Computed values

According to GGA-PBEsol, As1 Ba4 P1 Sb2 Sn2 (P$\bar{1}$, triclinic) (2/2 superlattice) has an enthalpy of formation of -0.8 eV/atom.

At the r2SCAN+rVV10 with HSE06 band edges level, t-HfO$_2$(100)/zinc-blende boron nitride (110) shows a valence band discontinuity ΔE$_v$ (positive if higher in HfO$_2$) of -1.58 eV and a conduction band discontinuity ΔE$_c$ (positive if higher in HfO$_2$) of -1.07 eV.

At the r²SCAN level, C1 Rh1 V2 (P6$_3$/mmc, hexagonal) shows a DOS at E$_F$ of 0.77 per eV per atom.

According to r²SCAN, Ti2NiPtGe2 (Pm) has an enthalpy of formation of -0.8 eV/atom.

According to PET-MAD-S 1.6 (machine-learned potential), Ge3 Ti1 (Cmcm, orthorhombic) has a bulk modulus B$_0$ of 94 GPa.

According to MACE-MPA-0 (machine-learned potential), Pb2TiTaO6 (P4/mmm) has a wavenumber of the lowest-lying optical phonon at the Brillouin zone centre (negative if imaginary) of -36.30 1/cm.

According to r2SCANh, Sr7W4O19 (C2/m) has an ε$_{inf}$ of 4.06, a lowest optical phonon frequency at Γ of -33 1/cm and a highest Γ-point phonon frequency including LO–TO splitting of 906 1/cm.

At the r²SCAN level, Zr2FeIr3 (R-3m) shows an EFG V$_{zz}$ (Zr) of 1.51 ×10²¹ V/m², an EFG asymmetry parameter η at the Zr site of 0.30, a Zr quadrupolar coupling constant C$_Q$ (absolute value) of 6.41 MHz, a position of the highest-frequency peak in the zirconium NQR spectrum of 1.89 MHz, an EFG V$_{zz}$ (Fe) of -5.45 ×10²¹ V/m² and an EFG asymmetry parameter η at the Fe site of 0.14.